First-principles data

We ran BEEF-vdW on B19 WIr and found that its unit cell volume is 60.96 Å³, its number of atoms in the cell is 4 and its volume per atom is 15.24 Å³. We ran PBEsol on Ag3SiTe4 in I-42m and found that its unit cell volume (16 atoms) is 470.9 Å³. When LiCuIn2Se4 in No. 121 is calculated with PET-OMat-S (machine-learned potential), the unit cell volume is 416.6 Å³ and the number of atoms in the cell is 16. We ran r2SCAN+rVV10 on CuPdBr6 in C2/m and found that its unit cell volume (Z = 2) is 434.4 Å³ and its volume per atom is 27.15 Å³. When Rb2NiCl5 in No. 107 is calculated with r²SCAN, the unit cell volume is 472.8 Å³, the number of atoms in the cell is 16 and the volume per atom is 29.55 Å³. When MnGa2S3O in No. 1 is calculated with r²SCAN, the unit cell volume is 137.6 Å³ and the number of formula units Z is 1. When B2 TbBi is calculated with r2SCAN+rVV10, the unit cell volume (2 atoms) is 57.72 Å³. We ran r²SCAN on CsYMgF6 in No. 74 and found that its unit cell volume is 648.7 Å³ and its number of formula units Z is 4. We ran r²SCAN on monoclinic VS4 and found that its unit cell volume is 906.8 Å³ and its number of formula units Z is 8. We ran PET-OMat-S (machine-learned potential) on Ba2LuNbO6 in No. 225 and found that its unit cell volume (Z = 4) is 605.2 Å³. We ran PBEsol on CoZnO2 in No. 115 and found that its unit cell volume (4 atoms) is 45.69 Å³ and its volume per atom is 11.42 Å³. We ran r2SCAN+rVV10 on CdRh2In in No. 225 and found that its unit cell volume (16 atoms) is 257.1 Å³. When Ti2Pd3 in No. 12 is calculated with EAM (force field), the unit cell volume is 162.7 Å³, the number of formula units Z is 2 and the volume per atom is 16.27 Å³. We ran r²SCAN on CsBa(O2)2 in No. 141 and found that its unit cell volume is 485.8 Å³, its number of formula units Z is 4 and its volume per atom is 20.24 Å³. We ran PET-OMAD-S (machine-learned potential) on ordered Hf2.5Zr0.5CP in No. 38 and found that its unit cell volume (20 atoms) is 313.0 Å³ and its volume per atom is 15.65 Å³. When GdThTe6 in No. 38 is calculated with r2SCAN+rVV10, the unit cell volume (16 atoms) is 496.6 Å³ and the volume per atom is 31.04 Å³. We ran r2SCAN+SOC on Na4BaSr3As4 in No. 215 and found that its unit cell volume is 384.4 Å³ and its number of formula units Z is 1. We ran HSE06 on Zr5Al in No. 65 and found that its unit cell volume is 261.6 Å³ and its number of atoms in the cell is 12. We ran Stillinger-Weber (force field) on Hg4Zn4S3Te5 in P3m1 and found that its unit cell volume is 433.9 Å³ and its number of formula units Z is 1. When Ca2RhSi in No. 38 is calculated with LAK, the unit cell volume (Z = 2) is 197.1 Å³ and the volume per atom is 24.64 Å³. We ran r2SCAN+rVV10 on PbIn2UCl8 in P2/m and found that its unit cell volume is 372.7 Å³ and its number of atoms in the cell is 12. When Cl2O4 in No. 11 is calculated with r2SCAN+D4, the unit cell volume is 199.3 Å³ and the number of formula units Z is 2. We ran rev-vdW-DF2 on HfSe2I2 in No. 2 and found that its unit cell volume (Z = 2) is 315.3 Å³. We ran MACE-MPA-0 (machine-learned potential) on RbHgBiCl6 in No. 149 and found that its unit cell volume is 323.1 Å³ and its number of formula units Z is 1. We ran r²SCAN on ZnGaIr4Te4 in No. 164 and found that its unit cell volume is 223.5 Å³, its number of formula units Z is 1 and its volume per atom is 22.35 Å³. We ran r²SCAN on HfCoSi2 in No. 47 and found that its unit cell volume is 54.99 Å³, its number of formula units Z is 1 and its volume per atom is 13.75 Å³. We ran PBEsol on Mo3Pd5 in No. 25 and found that its unit cell volume is 118.2 Å³ and its number of formula units Z is 1. We ran r²SCAN on BaCr2O5 in No. 59 and found that its unit cell volume (Z = 2) is 225.1 Å³. When CdSiF6 in No. 148 is calculated with SevenNet-0 (machine-learned potential), the unit cell volume (hexagonal axes, Z = 3) is 326.9 Å³. We ran PBEsol on NiWSe4 in P2/c and found that its unit cell volume (12 atoms) is 221.5 Å³. We ran r2SCAN+rVV10 on Na2FeSe2 in Ibam and found that its unit cell volume (20 atoms) is 451.8 Å³ and its volume per atom is 22.59 Å³. When Cs2KMoBrF5 in No. 107 is calculated with r²SCAN, the unit cell volume is 474.0 Å³ and the number of formula units Z is 2.